DFT results

carbon ditelluride (#205), under an applied pressure of 2 GPa by PET-MAD-S 1.6 (machine-learned potential) (remark: doubtful: it includes the strain energy of another functional's geometry) → enthalpy with the P42/mnm phase taken as zero -24.31 meV atom⁻¹